Simulation summary

Q: What does r2SCAN0 give for TlB2F7 in #166?
A: The total magnetic moment per formula unit is 0.00 μ_B.

Q: What does r2SCAN+rVV10 give for MgNbBr6 in #163?
A: The total magnetic moment is 1.00 μB per formula unit.

Q: What does r2SCAN+rVV10 give for Mo3PN4 in R3m?
A: The total spin moment is 0.00 μB/formula unit.

Q: What does DFT-r2SCAN give for Nb2VW in Fm-3m?
A: The magnetic moment is 0.00 μB per formula unit.

Q: What does DFT-r2SCAN give for β-pyrochlore CsOs2O6 (remark: in its own antiferromagnetic order)?
A: The total magnetic moment is 0.00 μB/formula unit.

Task: estimate the LAK result for Fe2Cr3O8 in #160 (remark: another spin order may be lower).
Answer: magnetic moment 8.00 μB per formula unit

Q: What does r2SCAN+rVV10 give for 2H-WSeS?
A: The total magnetic moment is 0.00 μB/formula unit.

Task: estimate the DFT-r2SCAN result for Zr3Pd4P3 in #62.
Answer: total spin moment 0.00 μB/formula unit

Q: What does r2SCAN+rVV10 give for Ga2Sn2O3 in #194?
A: The magnetic moment is 0.00 μB/formula unit.

Q: What does DFT-r2SCAN give for PrZr2F11 in #72 (remark: 4f moments left out)?
A: The total magnetic moment per formula unit is 0.00 μB.

Q: What does AM05+SOC give for CsCl-type MnZn?
A: The magnetic moment is 0.00 μB per formula unit.

Task: estimate the r2SCAN-L result for Fe8Co4GaGe3 in #215 (remark: another spin order may be lower).
Answer: total magnetic moment per formula unit 21.39 μB